crystal, space group, theory, remark, result
CrB2O4F2, "Cm, No. 8", r2SCAN+rVV10, the magnetic order is undecided, magnetic moment 0.00 μB per formula unit
LiHgMnF6, "C2/c, No. 15", r²SCAN, another spin order may be lower, net magnetic moment 4.00 μB/formula unit
BiAlO3, "P21, No. 4", r²SCAN, -, magnetic moment per formula unit 0.00 μB
MnNiRhSn, "F-43m, No. 216", r²SCAN, -, magnetic moment 4.98 μB per formula unit
Ra3MgS3Br2, "P63/mcm, No. 193", r²SCAN, -, total spin moment per formula unit 0.00 μB
PbCu6O2(SeO3)2Cl5, C2/m, r2SCAN+U+rVV10, -, total magnetic moment per formula unit 0.00 μB
Hg4TeSeS2, "I-42m, No. 121", r2SCAN+rVV10, -, net magnetic moment 0.00 μB per formula unit
MgZr5Sn3, "P63/mcm, No. 193", r²SCAN, -, magnetic moment 0.40 μB per formula unit
Mo2CrP, "I-42m, No. 121", PBE, -, net moment 0.00 μB/formula unit
NiO, Fm-3m, r2SCAN+U+rVV10, -, total magnetic moment 0.00 μB per formula unit
SbP, Pnma, r2SCAN+rVV10, -, total magnetic moment 0.00 μB per formula unit
Ca3Bi2O, "Cmcm, No. 63", r2SCAN+rVV10, -, magnetic moment 0.00 μB per formula unit
PtI2, "Im-3m, No. 229", r2SCAN+rVV10, -, magnetic moment 0.00 μB per formula unit
BaRhBiO6, "P312, No. 149", LDA, another spin order may be lower, net moment 2.00 μB/formula unit
Cs2ThI3Cl3, "P3m1, No. 156", r²SCAN, -, magnetic moment 0.00 μB per formula unit
MnBr2, "C2/m, No. 12", SCAN, -, magnetic moment per formula unit 0.00 μB
ThTeSe2, "Pm, No. 6", vdW-DF-cx, -, total magnetic moment 0.00 μB/formula unit
Hf3N4H2, "R-3m, No. 166", r²SCAN, -, magnetic moment 0.00 μB per formula unit
Na4SI2, "P-3m1, No. 164", HSEsol, -, net moment 0.00 μB/formula unit
LiY4Mg3, "R-3m, No. 166", r²SCAN, the magnetic order is undecided, total spin moment per formula unit 1.02 μB
CrGa4, "Im-3m, No. 229", r²SCAN, -, total spin moment 0.00 μB per formula unit
YMn3O5, "P63/mmc, No. 194", r2SCANh, -, net moment 0.00 μB/formula unit
Ta2Pt2GaAl, "R3m, No. 160", HSE06, -, total spin moment per formula unit 0.00 μB
CeMnFeGe2, "I-4m2, No. 119", LDA, another spin order may be lower, magnetic moment per formula unit 2.42 μB